At the r2SCAN+rVV10 level, LiTi3S6 in P-3m1 shows a highest mode slope of 5.0 cm-1/GPa, a highest mode Gruneisen parameter of 0.49, a least Gruneisen parameter of modes from 50 cm-1 of 0.47 and a bulk modulus of 43 GPa.